Bi2CmO4Br in P4/mmm; r2SCAN meta-GGA; field gradient Vzz (Bi) -19.7 ×10²¹ V/m²; field gradient's asymmetry (Bi) 0.00; quadrupole coupling size (Bi) 201 MHz; highest NQR line (Bi) 33.5 MHz; field gradient Vzz (O) 6.95 ×10²¹ V/m²; field gradient's asymmetry (O) 0.90
Zr6AgTe2 in P-62m; r2SCAN meta-GGA; field gradient Vzz (Ag) -1.86 ×10²¹ V/m²; field gradient's asymmetry (Ag) 0.00; field gradient Vzz (Te) -1.16 ×10²¹ V/m²; field gradient's asymmetry (Te) 0.00
CsAcSnS4 in P21/m; r2SCAN+rVV10; field gradient Vzz (Cs) 4.39 ×10²¹ V/m²; field gradient's asymmetry (Cs) 0.22; quadrupole coupling size (Cs) 0.364 MHz; highest NQR line (Cs) 0.078 MHz; field gradient Vzz (Ac) 20.1 ×10²¹ V/m²; field gradient's asymmetry (Ac) 0.86
CsAgVBr6 in C2; r2SCAN+U+rVV10; field gradient Vzz (Cs) -5.82 ×10²¹ V/m²; field gradient's asymmetry (Cs) 0.11; quadrupole coupling size (Cs) 0.483 MHz; highest NQR line (Cs) 0.103 MHz; field gradient Vzz (Ag) -5.58 ×10²¹ V/m²; field gradient's asymmetry (Ag) 0.14
ScPdAg in Cmcm; r2SCAN meta-GGA; field gradient Vzz (Sc) -1.43 ×10²¹ V/m²; field gradient's asymmetry (Sc) 0.51; quadrupole coupling size (Sc) 7.58 MHz; highest NQR line (Sc) 1.58 MHz; field gradient Vzz (Pd) -7.45 ×10²¹ V/m²; field gradient's asymmetry (Pd) 0.55
La2GaBi in Cmcm; r2SCAN+rVV10; field gradient Vzz (Ga) -6.69 ×10²¹ V/m²; field gradient's asymmetry (Ga) 0.40; quadrupole coupling size (Ga) 27.7 MHz; highest NQR line (Ga) 14.2 MHz; field gradient Vzz (Bi) -0.18 ×10²¹ V/m²; field gradient's asymmetry (Bi) 0.61
CuSn4 in I4/mmm; r2SCAN meta-GGA; field gradient Vzz (Cu) -0.23 ×10²¹ V/m²; field gradient's asymmetry (Cu) 0.00; quadrupole coupling size (Cu) 1.23 MHz; highest NQR line (Cu) 0.615 MHz; field gradient Vzz (Sn) 2.82 ×10²¹ V/m²; field gradient's asymmetry (Sn) 0.82
Ni3Cu in R-3m; r2SCAN meta-GGA; field gradient Vzz (Cu) -0.33 ×10²¹ V/m²; field gradient's asymmetry (Cu) 0.00; quadrupole coupling size (Cu) 1.77 MHz; highest NQR line (Cu) 0.883 MHz
Li6Mn5Fe(BO3)6 in Pm; r2SCAN+U; field gradient Vzz (Fe) 17.4 ×10²¹ V/m²; field gradient's asymmetry (Fe) 0.51
KSeH in P21/m; r2SCAN+rVV10; field gradient Vzz (K) 0.26 ×10²¹ V/m²; field gradient's asymmetry (K) 0.19; quadrupole coupling size (K) 0.378 MHz; highest NQR line (K) 0.190 MHz; field gradient Vzz (H) 1.76 ×10²¹ V/m²; field gradient's asymmetry (H) 0.01
AcFeO3 in Imma; r2SCAN+U; field gradient Vzz (Fe) 0.36 ×10²¹ V/m²; field gradient's asymmetry (Fe) 0.97; field gradient Vzz (Ac) -11.3 ×10²¹ V/m²; field gradient's asymmetry (Ac) 0.84
MgNi2In2 in P21/m; r2SCAN meta-GGA; field gradient Vzz (Mg) 2.72 ×10²¹ V/m²; field gradient's asymmetry (Mg) 0.11; quadrupole coupling size (Mg) 13.1 MHz; highest NQR line (Mg) 3.92 MHz